Tl (0001)/1L-BiOBr / r2SCAN+rVV10 with HSE06 band edges (remark: this method failed a lab check: a barrier's change between two contacts, against spectra) / hole barrier 3.636 eV
monoclinic Ga₂S₃ (Cc, No. 9) / PBEsol / static permittivity 10 [expt.: Ga2S3 (γ, F-43m): static permittivity = 7.5 (298 K, infrared reflectivity)]
Hf3Zr3CuSb2 (P-62m) / r²SCAN / states at the Fermi level 0.63 per eV per atom
Mg1 Np1 O6 Sr2 (P2₁/c, No. 14) / r2SCAN+U / mean Bader charge (Sr) 1.63 e / mean Bader charge (Mg) 1.76 e / mean Bader charge (Np) 2.75 e / mean Bader charge (O) -1.29 e
Ag3 In8 Y3 (Immm, No. 71) / r²SCAN / states at the Fermi level per eV per atom of its element (Y 4d) 0.82 / states at the Fermi level per eV per atom of its element (Ag 4d) 0.062 / states at the Fermi level per eV per atom of its element (In 5s) 0.045 / states at the Fermi level per eV per atom of its element (In 5p) 0.20
Mo1 Nb1 V6 (Amm2, No. 38) / r²SCAN / resistivity times mean free path along worst axis 14.9 ×10⁻¹⁶ Ω m²
As3 Hf2 Sc1 (C2/m, No. 12) / r²SCAN / colour CIELAB (L*) 67 / colour CIELAB (a*) 1 / colour CIELAB (b*) -5 / colour CIELAB (C*) 5
P6 Sn2 Sr5 (Pbam, No. 55) / G0W0@r2SCAN (with r2SCAN's spin-orbit coupling added) / theoretical least direct gap by G0W0 with spin-orbit coupling 1.29 eV / theoretical excess of the least direct gap over the band gap by G0W0 with spin-orbit coupling 0.03 eV
Al1 Fe4 V3 (Pmmm, No. 47) / r²SCAN / plasma frequency 3.63 eV / rms Fermi velocity 2.54 ×10⁵ m/s / resistivity times mean free path 11.1 ×10⁻¹⁶ Ω m² / lowest plasma frequency 2.98 eV / highest plasma frequency 4.27 eV / resistivity times mean free path along best axis 8.70 ×10⁻¹⁶ Ω m²
Ga1 In7 P8 (F4̄3m, No. 216), P monovacancy (V_P), 16e Wyckoff site, (x, y, z) = (0.88, 0.88, 0.88) / r2SCAN+rVV10 with HSE06 band edges / emission width at 300 K (hole capture at charge 0) 0.29 eV
Ge2 Nb1 Si2 Ti1 (C2, No. 5), uniaxially strained by -1.6% along [010] / r²SCAN / volume 15 Å³ per atom
C₄H₁₃NO₆P₂Zn (P1̄, No. 2) / HSE06 / theoretical least direct gap 7.08 eV / theoretical band gap with spin-orbit coupling 6.91 eV
Cd1 Mg2 S4 Zn1 (I4̄2m, No. 121), Li-on-Zn substitution (Li_Zn) / r2SCAN with HSE06 band edges / transition level above valence band (0/-1) 0.82 eV / transition level below conduction band (0/-1) 2.64 eV
I4/mmm In(101) on P63/mmc MoS2(0001) / r2SCAN+rVV10 (remark: this method failed a lab check: work of separation) / work of separation 0.52 J/m²
V15W (Cmmm) / HSE06 (remark: doubtful: it relaxed to a cell whose proportions differ from the given one's by over 8%) / density of states within about 0.4 eV of the Fermi level 1.057 states/eV per atom
Ir1 Rh1 Sn4 Sr2 (Amm2, No. 38) / r²SCAN / resistivity times mean free path along worst axis 25.8 ×10⁻¹⁶ Ω m²